First-principles data

Compound	Symmetry	Method	Result
W₂O₅ (tungsten pentoxide)	Cmmm	r2SCAN+U	total spin moment per formula unit 2.00 μB
actinium cadmium hydride (Ac₂CdH₂)	I4/mmm	DFT-LDA	total spin moment 0.00 μB per formula unit